First-principles data

Q: What does r²SCAN give for a neutral In vacancy (V_{In}) in tetragonal In5Ti2 in No. 127 (Wyckoff 2c, x = 0, y = 0.5, z = 0.5, indium-rich)?
A: The defect formation enthalpy ΔH_f is 1.2 eV.

Q: What does r²SCAN give for tetragonal AsSc2Se in No. 123?
A: The nearest-neighbour Sc–As distance is 2.73 angstrom and the nearest-neighbour Sc–Se distance is 2.73 angstrom.

Q: What does GGA-PBEsol give for rhombohedral CN3Ti5 in No. 146?
A: The density ρ is 5.19 g/cm³, the energy relative to the most stable decomposition products is 34 meV/atom and the total DOS at the Fermi energy is 0.45 per eV per atom.

Q: What does r²SCAN give for tetragonal Co2Mn2RhSb2 in No. 115?
A: The formation energy from the elements is -0.3 eV atom⁻¹.